Task: estimate the r²SCAN+rVV10, from the Fermi surface result for Th2Zn2Te (R-3m).
Answer: mean plasma frequency 1.86 eV

Q: What does r²SCAN, from the Fermi surface give for CoCu3Al4 (P4/mmm)?
A: The mean plasma frequency is 5.13 eV.

Q: What does r²SCAN+rVV10, from the Fermi surface give for TaOF2 (P4/mmm)?
A: The mean plasma frequency is 3.15 eV.